First-principles data

Q: What does GGA-PBEsol give for B6As5Sb in Cm?
A: The unit cell volume is 344.0 Å³, the number of formula units Z is 2 and the volume per atom is 14.33 Å³.

Q: What does PBEsol+D3 give for SiO₂ in Pna2₁, #33?
A: The unit cell volume is 152.1 Å³ and the number of formula units Z is 4.

Q: What does GGA-PBEsol give for In₅Ge₃ (indium germanide) in P3̄m1, #164?
A: The unit cell volume (Z = 10) is 2048 Å³.

Task: estimate the GGA-PBEsol result for PdCoNiSi₆ (palladium cobalt nickel silicide) in Imm2, #44.
Answer: unit cell volume 245.6 Å³ and number of formula units Z 2

Task: estimate the r2SCAN+D3(BJ)-ATM result for Na₂H₄O₂BrI in Pmm2, #25.
Answer: unit cell volume (Z = 1) 169.7 Å³ and volume per atom 16.97 Å³

Q: What does GGA-PBEsol give for Ga₂Al₂As₃Sb in Fmm2, #42?
A: The unit cell volume is 773.8 Å³ and the number of atoms in the cell is 32.

Q: What does r²SCAN give for SrW3 in P4/nmm?
A: The unit cell volume is 1239 Å³, the number of atoms in the cell is 48 and the volume per atom is 25.81 Å³.

Q: What does GGA-PBEsol give for ZnAs₂ (zinc arsenide) in P4₃2₁2, #96?
A: The unit cell volume (Z = 8) is 551.9 Å³.